Calculated properties

Calculations on Sc2Ir3Sn2 [R3m] with r²SCAN yield a unit cell volume (hexagonal axes, 21 atoms) of 385.4 Å³. With MACE-MPA-0+D3(BJ) (machine-learned potential), we obtain for wurtzite AlSb a unit cell volume (4 atoms) of 115.7 Å³. With r²SCAN, we obtain for WPd2 [Immm] a unit cell volume of 89.39 Å³ and a number of atoms in the cell of 6. Calculations on AuAg9In2 [Cmmm] with GGA-PBEsol yield a unit cell volume of 417.4 Å³ and a number of formula units Z of 2. With r²SCAN, we obtain for NpMn2Ge2 [I4/mmm] a unit cell volume (10 atoms) of 184.7 Å³ and a volume per atom of 18.47 Å³. With optB88-vdW, we obtain for PtAl7 [P2/m] a unit cell volume of 127.8 Å³ and a number of formula units Z of 1. With r²SCAN, we obtain for BaMgAg2 [Cmcm] a unit cell volume (16 atoms) of 445.4 Å³ and a volume per atom of 27.84 Å³. Calculations on BaGeF6 [R-3m] with r²SCAN yield a unit cell volume (hexagonal axes) of 340.8 Å³, a number of formula units Z of 3 and a volume per atom of 14.20 Å³. With r²SCAN, we obtain for LaCuAg [C2/m] a unit cell volume (12 atoms) of 264.2 Å³. Calculations on SnGe2Si5 [I-42m] with SevenNet-0 (machine-learned potential) yield a unit cell volume of 361.5 Å³ and a number of formula units Z of 2. Calculations on RbScGeCl6 [P312] with HSE yield a unit cell volume (Z = 1) of 289.3 Å³. Calculations on α-CTa2 [P-3m1] with PET-MAD-S 1.6 (machine-learned potential) yield a unit cell volume (Z = 1) of 41.47 Å³. Calculations on CsKNa2Te2 [P4mm] with PET-OMAD-S+D3(BJ) (machine-learned potential) yield a unit cell volume of 206.0 Å³ and a number of formula units Z of 1. Calculations on Cs2CoO3 [Cmcm] with HSE yield a unit cell volume of 544.1 Å³ and a number of atoms in the cell of 24. With GGA-PBEsol, we obtain for Ba4ClF7 [Pm] a unit cell volume of 242.3 Å³, a number of formula units Z of 1 and a volume per atom of 20.19 Å³. Calculations on ordered In0.5Al0.5Cl3 [C2] with r²SCAN+rVV10 yield a unit cell volume of 387.0 Å³ and a number of atoms in the cell of 16. With r²SCAN, we obtain for Hf3Si3N8 [P-6] a unit cell volume (14 atoms) of 188.1 Å³ and a volume per atom of 13.44 Å³. Calculations on Ba2CdSb2 [Cmc21] with PBEsol+D3(BJ) yield a unit cell volume (Z = 4) of 695.0 Å³ and a volume per atom of 34.75 Å³. With r²SCAN+D3(BJ)-ATM, we obtain for InGa3TeSe3 [P3m1] a unit cell volume of 219.3 Å³ and a number of atoms in the cell of 8. With PET-MAD-S 1.6 (machine-learned potential), we obtain for CsSrCl3 [Cmcm] a unit cell volume (Z = 4) of 689.1 Å³ and a volume per atom of 34.46 Å³. Calculations on Sc3Ir2PdAl3 [P-62m] with r²SCAN yield a unit cell volume (Z = 1) of 154.4 Å³. Calculations on TiSiC2 [P63mc] with GGA-PBEsol yield a unit cell volume of 92.56 Å³ and a number of atoms in the cell of 8. With r²SCAN, we obtain for Sc2InAlN4 [C2/m] a unit cell volume of 175.9 Å³ and a number of formula units Z of 2. With r²SCAN, we obtain for AuBiTe [P213] a unit cell volume (Z = 4) of 337.9 Å³.